Simulation summary

1. ZrTi2B6 [R-3m, rhombohedral], in the Ti2GaB6 lattice: DFT (r2SCAN) lowest optical phonon at the zone centre (negative if imaginary) 296.9 cm⁻¹
2. NbMo5PtCu [Pmm2, orthorhombic]: PET-MAD-S 1.6 (machine-learned potential) lowest optical phonon at the zone centre (negative if imaginary) 98.77 cm⁻¹